First-principles data

When a Mo$_2$GaC(0001)/tetragonal ZrO$_2$(001) junction is calculated with r2SCAN+rVV10, the minimum atom–atom distance between film and substrate is 2.01 Å and the interfacial dipole is 0.256 eV.
We ran r2SCAN+rVV10 on a Tb(10$\bar{1}$0)/HfO$_2$(010) [Pbca] junction and found that its minimum atom–atom distance between film and substrate is 2.18 Å and its interfacial dipole is -0.04 eV.
We ran r2SCAN+rVV10 on a Pt$_2$Si(100)/tetragonal PbTiO$_3$(100) junction and found that its minimum atom–atom distance between film and substrate is 1.72 Å and its interfacial dipole is 0.79 eV.
When a Pd(100)/AgIn$_5$Se$_8$(001) junction is calculated with r2SCAN+rVV10, the minimum atom–atom distance between film and substrate is 2.39 Å and the interfacial dipole is -0.103 eV.
We ran r2SCAN+rVV10 on a Sr(0001)/BaHCl(001) junction and found that its minimum atom–atom distance between film and substrate is 3.02 Å and its interfacial dipole is 0.620 eV.
When Fm-3m Au(100) on Fm-3m NaI(100) is calculated with r2SCAN+rVV10, the minimum atom–atom distance between film and substrate is 3.01 Å and the interfacial dipole is 1.02 eV.
We ran r2SCAN+rVV10 on an Ag(100)/CaSe(100) junction and found that its minimum atom–atom distance between film and substrate is 3.14 Å and its interfacial dipole is 1.25 eV.
We ran r2SCAN+rVV10 on a Pt(100)/RbHgF$_3$(100) junction and found that its minimum atom–atom distance between film and substrate is 2.12 Å and its interfacial dipole is 0.439 eV.